formula, symmetry, theory, remark, result
SmBe₂ScS₅, Cmc2₁, r2SCAN+rVV10, 4f moments left out, magnetic moment 0.00 μB/formula unit
spinel CuGa₂O₄, Fd3̄m, SOGGA, another spin order may be lower, total spin moment 1.00 μB/formula unit
AuFeClBr₃, P1, revM11, -, M_tot per f.u. 0.00 Bohr magnetons
MnSO4, Cmcm, r2SCAN+D4, in its own antiferromagnetic order, magnetic moment 0.00 μB per formula unit
Co₄PtMn₃, R3m, GGA-PBEsol, doubtful; another spin order may be lower, total magnetic moment 4.27 μB per formula unit
BaLaSiN3, Cmce, r2SCAN meta-GGA, -, magnetic moment per formula unit 0.00 μB
Pd₃Pb₃Bi₄, I4̄3d, r2SCAN+rVV10, -, total spin moment 0.00 μB/formula unit
NiSc₂Se₅, P3̄m1, r2SCAN+rVV10, the magnetic order is undecided, total magnetic moment per formula unit 0.37 μB
YAgPb₂, P4/mmm, r2SCAN meta-GGA, -, total magnetic moment 0.00 μB per formula unit
Li2HgCl4, I-4, r2SCAN+rVV10, -, magnetic moment 0.00 μB per formula unit
Ni2V2O7, P21/c, r2SCAN+U, the magnetic order is undecided, total spin moment per formula unit 0.00 μB
CaCO3, R32, GGA-PBE, -, total spin moment per formula unit 0.00 μB